First-principles data

3C-SiC(110)–Be5Au interface by r2SCAN => specific interfacial energy 1.45 J m⁻²